Computed values

Q: What does r²SCAN+rVV10 give for monoclinic Pm₂LaRb₃S₆ in C2/m, no. 12?
A: The distance to the next valence band is 0.00 eV.